We ran CHGNet 0.3.0 (machine-learned potential) on TaSi2 in I4/mmm and found that its cell volume V (6 atoms) is 88.32 Å³ and its volume per atom is 14.72 Å³.

We ran LDA on SnSi4C in Imm2 and found that its unit cell volume (Z = 2) is 212.9 Å³ and its volume per atom is 17.74 Å³.

When Na6Hf2O7 in C2/c is calculated with r2SCAN+rVV10, the unit-cell volume (Z = 4) is 749.4 Å³.

When Na2FeIO6 in P-31c is calculated with r2SCAN, the cell volume is 247.0 Å³ and the number of atoms in the cell is 20.